Simulation summary

We ran r2SCAN meta-GGA on Sr2Ir2In3Sn (space group Cm) and found that its G is 32.7 GPa, its modulus of elasticity is 83.6 GPa, its Poisson's ratio is 0.28, its volumetric mass density is 8.73 g/cc, its bulk modulus is 59.2 GPa and its universal anisotropy index (5G_V/GR + KV/KR − 6) is 0.88.

We ran r2SCAN meta-GGA on ScPd6Cu5 (space group Cmmm) and found that its G is 47.7 GPa, its modulus of elasticity is 131 GPa, its Poisson's ratio is 0.37, its volumetric mass density is 10 g/cc, its bulk modulus is 164 GPa and its universal anisotropy index (5G_V/GR + KV/KR − 6) is 4.7.

We ran r2SCAN meta-GGA on Zr3Al3N (space group Fd-3m) and found that its G is 94.2 GPa, its modulus of elasticity is 232 GPa, its Poisson's ratio is 0.23, its volumetric mass density is 5.31 g/cc, its bulk modulus is 144 GPa and its universal anisotropy index (5G_V/GR + KV/KR − 6) is 0.00.

We ran r2SCAN meta-GGA on HfTa2B6 (space group P6/mmm) and found that its G is 232 GPa and its modulus of elasticity is 552 GPa.

We ran r2SCAN+rVV10 on C10H10CaO8S2 (space group P-1) and found that its G is 7.1 GPa, its modulus of elasticity is 19.6 GPa, its Poisson's ratio is 0.38, its volumetric mass density is 1.80 g/cc, its bulk modulus is 24.0 GPa and its universal anisotropy index (5G_V/GR + KV/KR − 6) is 4.1.

When ScTi2Zn3 (space group P4/mmm) is calculated with r2SCAN meta-GGA, the G is 53.3 GPa, the modulus of elasticity is 137 GPa, the Poisson's ratio is 0.28, the volumetric mass density is 5.70 g/cc, the bulk modulus is 104 GPa and the universal anisotropy index (5G_V/GR + KV/KR − 6) is 3.3.

We ran DFT (PBEsol) on SnV4O12 (space group C2/c) and found that its G is 44 GPa and its modulus of elasticity is 107 GPa.

When Ti4CAs2P (space group P-3m1) is calculated with r2SCAN meta-GGA, the G is 101 GPa, the modulus of elasticity is 251 GPa, the Poisson's ratio is 0.23, the volumetric mass density is 5.42 g/cc, the bulk modulus is 157 GPa and the universal anisotropy index (5G_V/GR + KV/KR − 6) is 0.58.

When Ge3Te2Se (space group P-3m1) is calculated with r2SCAN+rVV10, the G is 48.6 GPa, the modulus of elasticity is 114 GPa, the Poisson's ratio is 0.18, the volumetric mass density is 6.21 g/cc, the bulk modulus is 58.9 GPa and the universal anisotropy index (5G_V/GR + KV/KR − 6) is 1.3.

When Cs2FeCrS4 (space group Fddd) is calculated with r2SCAN+rVV10, the G is 8.2 GPa, the modulus of elasticity is 21.7 GPa, the Poisson's ratio is 0.33, the volumetric mass density is 3.60 g/cc, the bulk modulus is 19.7 GPa and the universal anisotropy index (5G_V/GR + KV/KR − 6) is 4.8.

We ran r2SCAN meta-GGA on Ca2Mg (space group P4/mmm) and found that its G is 14.1 GPa, its modulus of elasticity is 35.0 GPa, its Poisson's ratio is 0.24, its volumetric mass density is 1.64 g/cc, its bulk modulus is 22.6 GPa and its universal anisotropy index (5G_V/GR + KV/KR − 6) is 1.9.

We ran r2SCAN+U on In2CrF6 (space group P-1) and found that its G is 18.4 GPa, its modulus of elasticity is 46.6 GPa, its Poisson's ratio is 0.27, its volumetric mass density is 4.79 g/cc, its bulk modulus is 31.2 GPa and its universal anisotropy index (5G_V/GR + KV/KR − 6) is 1.4.

We ran r2SCAN meta-GGA on NaAu2Tl (space group Pmma) and found that its G is 13 GPa and its modulus of elasticity is 36 GPa.

When NbPd2Pt2 (space group C2/m) is calculated with r2SCAN meta-GGA, the G is 84.7 GPa, the modulus of elasticity is 227 GPa, the Poisson's ratio is 0.34, the volumetric mass density is 15 g/cc, the bulk modulus is 234 GPa and the universal anisotropy index (5G_V/GR + KV/KR − 6) is 0.71.

When Fe3Pt (space group Pm-3n) is calculated with r2SCAN meta-GGA, the G is 90 GPa and the modulus of elasticity is 234 GPa.

We ran r2SCAN meta-GGA on TiTaNb4 (space group C2/m) and found that its G is 27.3 GPa, its modulus of elasticity is 77.5 GPa, its Poisson's ratio is 0.42, its volumetric mass density is 9.31 g/cc, its bulk modulus is 166 GPa and its universal anisotropy index (5G_V/GR + KV/KR − 6) is 2.1.